W3TeO12 (space group Amm2) | PBE | unit cell volume 458.9 Å³ | number of formula units Z 2
NbMo2RuN4 (space group P3m1) | PBEsol | unit cell volume (8 atoms) 80.06 Å³ | volume per atom 10.01 Å³
Ga4AlN2Sb3 (space group R3m) | r2SCAN+D4 | unit cell volume (hexagonal axes) 625.5 Å³ | number of formula units Z 3
Pb3CdS2Se2 (space group R3m) | vdW-DF-cx | unit cell volume (hexagonal axes, Z = 3) 627.5 Å³
BeZnS2 (space group Pmc21) | PBEsol | unit cell volume 132.4 Å³ | number of atoms in the cell 8
Nb3Mo2Ru (space group P4/mmm) | optB88-vdW | unit cell volume (6 atoms) 99.13 Å³
MoIrGe (space group Imma) | r2SCAN+SOC | unit cell volume 178.4 Å³ | number of atoms in the cell 12
Si7Ge (space group P-43m) | Tersoff (force field) | unit cell volume (8 atoms) 162.7 Å³ | volume per atom 20.34 Å³
Al2B (space group P-3m1) | BEEF-vdW | unit cell volume 42.37 Å³ | number of atoms in the cell 3
Ga2AlAsP4 (space group Amm2) | r2SCAN | unit cell volume (16 atoms) 334.7 Å³ | volume per atom 20.92 Å³
Ta4W5 (space group I4/mmm) | EAM (force field) | unit cell volume 300.1 Å³ | number of formula units Z 2
BaSr2Co3O6 (space group C2) | rigid-ion Morse (force field) (remark: doubtful: it relaxed to a cell whose proportions differ from the given one's by over 8%) | unit cell volume 385.5 Å³ | number of atoms in the cell 24
ordered MoS0.5Se1.5 (space group P3m1) | PBE+D3(BJ) | unit cell volume 114.2 Å³ | number of atoms in the cell 6
Mg2PdNi (space group P4/mmm) | HISS | unit cell volume (4 atoms) 59.05 Å³
In3Se2S2 (space group C2/m) | r2SCAN | unit cell volume 336.0 Å³ | number of formula units Z 2
CuBaH3 (space group Pm-3m) | PET-OMat-S (machine-learned potential) | unit cell volume 60.97 Å³ | number of formula units Z 1